DFT results

r2SCAN+rVV10 run on monoclinic Tl2SiS3 [C2/m] finished: CBM effective mass = 0.55 m0